Computed values

Task: estimate the PBEsol+DMFT result for PdCo$_5$ (10$\bar{1}$0) (P$\bar{3}$m1) (4.4 Å thick layer).
Answer: maximum PM-phase persistent d-shell moment 1.711 μ_B, largest unscreened (instantaneous) d-shell local moment 1.913 μ_B and quasiparticle mass renormalisation 4.312

Q: What does PBEsol+DMFT give for Ga$_2$PtRhTi$_2$ (P$\bar{6}$m2)?
A: The maximum PM-phase persistent d-shell moment is 0.185 μ_B, the largest unscreened (instantaneous) d-shell local moment is 1.606 μ_B and the quasiparticle mass renormalisation is 1.168.

Task: estimate the PBEsol+DMFT result for RhAgS$_2$ (R$\bar{3}$m).
Answer: maximum PM-phase persistent d-shell moment 0.000 μ_B and largest unscreened (instantaneous) d-shell local moment 1.161 μ_B

Q: What does PBEsol+DMFT give for TiFe2Ir (F-43m)?
A: The maximum PM-phase persistent d-shell moment is 2.585 μ_B and the largest unscreened (instantaneous) d-shell local moment is 2.806 μ_B.